crystal & space group & theory & total magnetic moment per formula unit [μ_B] \\
\hline
Ba$_{2}$O$_{6}$PoTi & R3 & HSE06 hybrid DFT & 0.00 \\
ScNbB$_{4}$ (scandium niobium boride) & Immm & r2SCAN meta-GGA & 0.00 \\